We ran r2SCAN on CsNa3Hg4F12 [Im-3] and found that its electron density-of-states effective mass is 0.47 m₀, its effective density of states at the conduction band edge at 300 K is 8.1e+18 cm^-3, its E_CB2 − E_CB1 is 3.04 eV, its mh* is 1.5 m₀, its hole DOS mass mdh is 6.1 m₀ and its effective density of states in the valence band at 300 K is 3.8e+20 cm^-3.

When C6H9BrN2O6P2 [P-1, no. 2] is calculated with r²SCAN+rVV10, the E above hull is 213 meV per atom, the cohesive energy is 4.70 eV per atom and the mass density is 2.07 g/cm3.

We ran r2SCAN on ScNiC2 [P4/nmm] and found that its distance between nearest carbon atoms is 1.37 Å, its Ni–C nearest-neighbor distance is 2.06 Å and its Sc–C nearest-neighbor distance is 2.20 Å.

When hole transport in BiSiSe3 [R-3, no. 148] is calculated with HSE06 + SOC, the Seebeck coefficient α for a doping density of 1e+18/cm³ at 600 K is 504 μV/K, the Seebeck coefficient α for a doping density of 1e+19/cm³ at 600 K is 310 μV/K, the Seebeck coefficient α for a doping density of 1e+20/cm³ at 600 K is 144 μV/K and the Seebeck coefficient α for a doping density of 1e+21/cm³ at 600 K is 54 μV/K.